DFT results

orthorhombic RuMo$_3$Si$_8$ (ruthenium molybdenum silicide) (space group Cmmm, no. 65) by PET-OMat-S (machine-learned potential) => conventional cell volume 367.3 Å³, number of formula units Z 2
tetragonal Sr$_2$HfTiO$_6$ (strontium hafnium titanium oxide) (space group P4/mmm, no. 123) by DFT (PBEsol) (remark: doubtful: the cells may differ in a second way, such as a distortion that only some of them made, so their differences needn't come from the stated change) => volume of the unit cell 128.2 Å³, number of formula units Z 1, volume per atom 12.82 Å³
ReO3-type AlF$_3$ by DFT (PBEsol) => cell volume (Z = 1) 47.69 Å³
monoclinic Zr$_2$CoP (zirconium cobalt phosphide) (space group P2$_1$/m, no. 11) by r²SCAN+rVV10 => conventional cell volume 132.5 Å³, number of atoms in the cell 8